Calculated properties

GaAlAsSb in #156; DFT (PBEsol); volume of the unit cell: 102.8 Å³; number of atoms in the cell: 4; volume per atom: 25.70 Å³
Ni<sub>2</sub>MnGe in #51; DFT (r2SCAN); volume of the unit cell (Z = 4): 192.3 Å³